Calculations on NbIrSi (space group Imma) with optB88-vdW yield a density of states N(E) averaged over approximately EF ± 0.2 eV of 0.543 states/eV per atom.